cubic CsCaCl3
functional: GGA-PBEsol
unit-cell volume: 153.7 Å³
number of formula units Z: 1
volume per atom: 30.74 Å³